DFT results

Within DFT-r2SCAN, trigonal CdO (P3m1, trigonal) is found to have a unit cell volume (Z = 5) of 163.1 Å³. Within PET-OMat-S (machine-learned potential), orthorhombic Nb₂PtPd₃ (Pmm2, orthorhombic) is found to have a conventional cell volume (Z = 1) of 96.14 Å³. tetragonal NaGd₂Os₅Si₅ (P4/nmm, tetragonal) was studied in DFT-r2SCAN, where its conventional cell volume (Z = 2) equals 453.2 Å³. orthorhombic InAu₃O₂ (Pmma, orthorhombic) was studied in DFT-r2SCAN, where its unit-cell volume (12 atoms) equals 231.7 Å³ and its volume per atom equals 19.31 Å³.